Computed values

Q: What does MS1 give for ScHf$_2$N [P6$_3$/mmc, hexagonal]?
A: The cell volume (8 atoms) is 140.4 Å³ and the volume per atom is 17.55 Å³.

Q: What does r²SCAN give for ditantalum hydride [C222, orthorhombic]?
A: The cell volume is 385.5 Å³ and the number of atoms in the cell is 30.

Q: What does PET-OMat-S (machine-learned potential) give for Ca2LaFeO6 [R-3]?
A: The cell volume (hexagonal axes, Z = 3) is 409.6 Å³.

Q: What does r²SCAN+SOC give for Al$_8$LaZn$_3$ [P3m1, trigonal]?
A: The cell volume is 225.2 Å³ and the number of formula units Z is 1.